{"compound": "ScS (100) grown on CaF2 (110)", "method": "r2SCAN+rVV10", "remark": "this method failed a lab check: work of separation", "work of separation W_sep [J/m^2]": 0.884}